DFT results

r2SCAN meta-GGA run on Ga₂RhMg₃Y₃ (P6̄2m, hexagonal) finished: shear modulus μ = 38.3 GPa, elastic modulus = 96.9 GPa, Poisson's ratio (μ) = 0.27, density ρ = 4.88 g/cm^3, bulk modulus B = 69.4 GPa, universal anisotropy = 0.65
SCAN run on Ag₂GeS₂Te (Imm2, orthorhombic), strained +4.5% in shear between [001] and [100] finished: calculated minimum direct band gap = 0.339 eV
r²SCAN+rVV10 run on PaCa₂Na₃Te₆ (C2/m, monoclinic) finished: volume per atom = 31.8 Å^3/atom
GGA-PBEsol run on Rb₃CsCl₈ (Cm, monoclinic) finished: lowest zone-center optical phonon frequency (negative if imaginary) = 21.91 1/cm, orientationally averaged electronic relative permittivity εr,∞ = 3.188, polarization-averaged long-wavelength refractive index = 1.786